First-principles data

Pb2HgO2Cl2 (C2/m, no. 12) by HSE06 → conventional cell volume 320.4 Å³, number of formula units Z 2, volume per atom 22.88 Å³
PtS2 (platinum disulfide) (P-3m1, no. 164) by LDA → conventional cell volume (Z = 1) 49.22 Å³, volume per atom 16.41 Å³
RbKCdO2 (I4mm, no. 107) by GGA-PBEsol → conventional cell volume (Z = 2) 226.4 Å³
TiMo2B2 (P4/mbm, no. 127) by r²SCAN → conventional cell volume (10 atoms) 112.5 Å³
HfPbSe3Te (P3m1) by r²SCAN+D3(BJ) → conventional cell volume 167.9 Å³, number of atoms in the cell 6, volume per atom 27.99 Å³
Pt8Cu (I4/mmm) by r²SCAN+rVV10 → conventional cell volume (Z = 2) 265.3 Å³
Ca4CdO5 (I4/m) by r²SCAN+rVV10 → conventional cell volume 269.0 Å³, number of atoms in the cell 20, volume per atom 13.45 Å³
Au3CuSn4 (P2/m, no. 10) by GGA-PBEsol → conventional cell volume 172.0 Å³, number of atoms in the cell 8
Ge2TeS6 (Cc) by r²SCAN+rVV10 → conventional cell volume 915.8 Å³, number of atoms in the cell 36
Ba2Pd4SnSb3 (P-4m2, no. 115) by r²SCAN → conventional cell volume (Z = 1) 244.5 Å³, volume per atom 24.45 Å³
SnZn3S4 (P-43m, no. 215) by PET-OMat-S (machine-learned potential) → conventional cell volume (8 atoms) 187.7 Å³, volume per atom 23.46 Å³
YHfCo4 (F-43m, no. 216) by r²SCAN → conventional cell volume (Z = 4) 346.3 Å³
AsAl3N2P2 (P3m1, no. 156) by OFR2 → conventional cell volume 125.2 Å³, number of formula units Z 1, volume per atom 15.65 Å³
Ba2Au (P-3m1) by SOGGA → conventional cell volume 139.2 Å³, number of atoms in the cell 3
NbVSi2 (Pmmm, no. 47) by GGA-PBEsol → conventional cell volume (Z = 1) 56.70 Å³
Ti4TaN5 (I4/m, no. 87) by r²SCAN → conventional cell volume 194.6 Å³, number of atoms in the cell 20
TiNi2B2C (I4/mmm, no. 139) by r²SCAN → conventional cell volume (12 atoms) 114.5 Å³, volume per atom 9.540 Å³
Rb2TiCl4 (C2/c, no. 15) by r²SCAN+U → conventional cell volume 2515 Å³, number of formula units Z 12
delafossite PdCoO2 by GGA-PBEsol → conventional cell volume (hexagonal axes, Z = 3) 120.9 Å³
Sc4YN5 (R-3m) by PET-OMAD-S (machine-learned potential) → conventional cell volume (hexagonal axes) 352.5 Å³, number of formula units Z 3
KIr2O6 (P-31m, no. 162) by r²SCAN → conventional cell volume (9 atoms) 138.2 Å³
SiI3At (Pmn2_1, no. 31) by HSE06+D3 → conventional cell volume 489.4 Å³, number of formula units Z 2
Li2TaBiN4 (C2/m, no. 12) by LDA → conventional cell volume (16 atoms) 179.8 Å³
Cs2ZnCl4F (P4/mmm, no. 123) by HSE06 → conventional cell volume (8 atoms) 254.7 Å³
WS2 (tungsten disulfide) (P6_3/mmc, no. 194) by LDA → conventional cell volume (Z = 2) 102.5 Å³
Y2Ni3Si (R-3m, no. 166) by r²SCAN → conventional cell volume (hexagonal axes, Z = 3) 278.1 Å³
Ti2CoPtNi2Zn2 (C222, no. 21) by r²SCAN → conventional cell volume 205.3 Å³, number of atoms in the cell 16, volume per atom 12.83 Å³
Y2Cu6Al (P-3m1, no. 164) by PET-OMat-S (machine-learned potential) → conventional cell volume 145.9 Å³, number of formula units Z 1
InAlO3 (R32, no. 155) by LDA → conventional cell volume (hexagonal axes) 308.9 Å³, number of atoms in the cell 30
Co4Si3 (Cmcm, no. 63) by r²SCAN → conventional cell volume (28 atoms) 331.0 Å³
CaLaAuIn (F-43m, no. 216) by r²SCAN → conventional cell volume 440.8 Å³, number of formula units Z 4
ordered Ba0.5Ca0.5TiO3 (Fm-3m, no. 225) by PET-OMat-S (machine-learned potential) → conventional cell volume 498.9 Å³, number of atoms in the cell 40